Computed values

At the DFT-r2SCAN level, Au3Sn (space group Fm-3m) shows a unit cell volume (16 atoms) of 309.0 Å³.
According to PBEsol+D3(BJ), K$_{2}$AuSb (space group Cmcm) has a unit cell volume of 477.8 Å³ and a number of atoms in the cell of 16.
At the PET-OMat-S (machine-learned potential) level, Ca2Ge (space group Fm-3m) shows a unit cell volume (12 atoms) of 374.8 Å³ and a volume per atom of 31.23 Å³.
According to DFT-r2SCAN, BaAl2ZrO6 (space group P-3m1) has a volume of the unit cell (10 atoms) of 127.8 Å³.
According to PET-OMat-S (machine-learned potential), VRu$_{3}$ (space group I4/mmm) has a unit cell volume of 110.0 Å³ and a number of atoms in the cell of 8.
According to r2SCAN+U+rVV10, BiCoGaO$_{6}$ (space group P312) has a volume of the conventional unit cell (36 atoms) of 379.1 Å³.
According to DFT-PBEsol, Ga$_{3}$P$_{2}$As (space group F222) has a unit cell volume of 513.3 Å³, a number of atoms in the cell of 24 and a volume per atom of 21.39 Å³.
According to DFT-r2SCAN, CaIn (space group Pm$\bar{3}$m) has a unit cell volume of 56.58 Å³ and a number of atoms in the cell of 2.
At the DFT-r2SCAN level, Rb$_{3}$Co$_{2}$H$_{9}$ (space group P$\bar{3}$m1) shows a conventional cell volume (14 atoms) of 184.9 Å³ and a volume per atom of 13.21 Å³.
At the DFT-PBEsol level, SiHfCN (space group P4/mmm) shows a unit cell volume of 43.99 Å³ and a number of atoms in the cell of 4.
At the HISS level, Ir$_{5}$Ru$_{3}$ (space group P4/mmm) shows a unit cell volume (8 atoms) of 108.3 Å³.
According to DFT (LDA), PbHfCSe (space group P3m1) has a cell volume (4 atoms) of 86.05 Å³ and a volume per atom of 21.51 Å³.
At the DFT-r2SCAN level, WSi$_{2}$O$_{7}$ (space group Pmma) shows a conventional cell volume (Z = 4) of 623.6 Å³ and a volume per atom of 15.59 Å³.
According to DFT-r2SCAN, RbSn(SO$_{4}$)$_{2}$ (space group P$\bar{3}$) has a unit cell volume (Z = 1) of 185.3 Å³ and a volume per atom of 15.44 Å³.
According to PET-MAD-S 1.6 (machine-learned potential), AlNb2Mo2W (space group Cm) has a unit cell volume of 390.3 Å³ and a number of atoms in the cell of 24.
According to SG4, MnAlB (space group Cmmm) has a unit cell volume of 129.7 Å³ and a number of formula units Z of 4.
According to DFT-PBE, CsRbSnI$_{6}$ (space group F$\bar{4}$3m) has a volume of the unit cell (36 atoms) of 1745 Å³.
According to DFT-r2SCAN, YAuTe$_{2}$ (space group P$\bar{3}$m1) has a conventional cell volume of 113.0 Å³ and a number of atoms in the cell of 4.
At the r2SCAN+rVV10 level, CaY$_{2}$Ru (space group P4/mmm) shows a cell volume V (Z = 1) of 112.7 Å³.
According to DFT-HSE06, InPd$_{5}$As (space group P4/mmm) has a volume of the unit cell (7 atoms) of 112.6 Å³.
According to DFT-r2SCAN, Ru$_{2}$AlP (space group P4/mmm) has a unit cell volume of 50.88 Å³ and a number of formula units Z of 1.
According to DFT-r2SCAN, SrMg$_{2}$Pd (space group Cmcm) has a conventional cell volume of 405.9 Å³ and a number of formula units Z of 4.
According to DFT-r2SCAN, HfFe$_{8}$Al$_{3}$ (space group P3m1) has a unit cell volume of 157.8 Å³ and a number of atoms in the cell of 12.
At the DFT-PBEsol level, TaNbC$_{2}$ (space group Cm) shows a cell volume (24 atoms) of 263.7 Å³ and a volume per atom of 10.99 Å³.
At the r2SCAN+D3(BJ)-ATM level, ScTa$_{2}$Ga$_{4}$ (space group I4/mmm) shows a unit cell volume (Z = 2) of 237.0 Å³.
According to SevenNet-0 (machine-learned potential), SnGe2Si3N8 (space group Pm) has a unit cell volume (14 atoms) of 172.2 Å³ and a volume per atom of 12.30 Å³.
According to r2SCAN-L, HfZrAl (space group P6$_{3}$/mmc) has a conventional cell volume (Z = 2) of 120.4 Å³.
According to r2SCAN+rVV10, CoS$_{6}$F$_{2}$ (space group P$\bar{1}$) has a cell volume of 161.1 Å³ and a number of atoms in the cell of 9.
According to DFT-HSE06, SrW$_{2}$O$_{6}$ (space group C2/m) has a unit cell volume (Z = 2) of 251.7 Å³ and a volume per atom of 13.99 Å³.
At the DFT-HSE06 level, B$_{2}$Al$_{2}$NAs$_{2}$P (space group P1) shows a unit cell volume (Z = 1) of 113.1 Å³.
According to r2SCAN+SOC, Ti$_{6}$SnPb (space group Amm2) has a unit cell volume (Z = 2) of 288.6 Å³.
According to DFT-PBEsol, HgAl$_{2}$ (space group Fm$\bar{3}$m) has a unit cell volume (Z = 4) of 243.1 Å³.